First-principles data

Task: estimate the GGA-PBEsol result for Hf2N2O (C2/m) (-1% biaxial strain in the (001) plane).
Answer: mean electron effective mass 1.35 m_e

Task: estimate the GGA-PBEsol result for CaGeF$_{4}$ (Amm2, #38).
Answer: mean electron effective mass 0.57 m_e

Task: estimate the r2SCAN, without spin-orbit coupling, over all directions result for Mg26ZnS27 (F-43m).
Answer: mean electron effective mass 0.28 m_e

Task: estimate the r2SCAN+rVV10 result for C$_{9}$H$_{13}$NOS$_{2}$ (P2$_{1}$/m, #11).
Answer: mean electron effective mass 10.00 m_e

Task: estimate the r²SCAN result for NH$_{4}$GaBP$_{2}$O$_{8}$(OH) (P2$_{1}$/c, #14).
Answer: mean electron effective mass 0.53 m_e

Q: What does r2SCAN+rVV10 give for PuBr$_{4}$ (C2/c, #15)?
A: The mean electron effective mass is 14.00 m_e.

Task: estimate the r2SCAN+rVV10 result for C2H4AlCl4Cu (#33).
Answer: mean electron effective mass 3.00 m_e

Task: estimate the r2SCAN+rVV10 result for Cs2NpAt6 (Fm-3m).
Answer: mean electron effective mass 4.40 m_e

Q: What does HSE give for SnHfO$_{3}$ (Pm$\bar{3}$m, #221)?
A: The mean electron effective mass is 0.26 m_e.

Q: What does r2SCAN+rVV10 give for C11H13FO4 (C2)?
A: The mean electron effective mass is 6.80 m_e.

Task: estimate the rev-vdW-DF2 result for TiBr2I2 (Cmmm) (+1.8% shear strain between [001] and [100]) (remark: doubtful: the gap is so narrow that the bands may be inverted).
Answer: mean electron effective mass 0.42 m_e

Task: estimate the r2SCAN+U+rVV10 result for HfTiCl$_{6}$ (P$\bar{3}$1c, #163).
Answer: mean electron effective mass 5.80 m_e

Task: estimate the r²SCAN result for PrP$_{5}$O$_{14}$ (P2$_{1}$/c, #14).
Answer: mean electron effective mass 0.59 m_e

Q: What does LDA give for CH$_{4}$ (I$\bar{4}$3m, #217) (pressure: 1 GPa)?
A: The mean electron effective mass is 0.63 m_e.

Q: What does HSE give for RbCdCl$_{2}$Br (P4/mmm, #123) (+2% [001] uniaxial strain, lateral dimensions fixed)?
A: The mean electron effective mass is 0.24 m_e.

Q: What does r2SCAN+U+rVV10 give for MnIn$_{2}$Br$_{6}$Cl$_{2}$ (C2/m, #12)?
A: The mean electron effective mass is 0.45 m_e.